{"formula": "monoclinic NiWTi2Si4", "sg": "Pm, No. 6", "xc": "PET-OMat-S (machine-learned potential)", "conventional cell volume [Å³]": 111.6, "number of atoms in the cell": 8}
{"formula": "ZrNbRu2Si2", "sg": "Pm", "xc": "r²SCAN", "conventional cell volume [Å³]": 274.9, "number of formula units Z": 3, "volume per atom [Å³]": 15.27}
{"formula": "PtCu6Au", "sg": "P4/mmm", "xc": "r²SCAN", "conventional cell volume [Å³]": 101.9, "number of atoms in the cell": 8}
{"formula": "SrVO2", "sg": "R-3m", "xc": "HSEsol", "remark": "not the ground state", "conventional cell volume (hexagonal axes, 12 atoms) [Å³]": 150.6}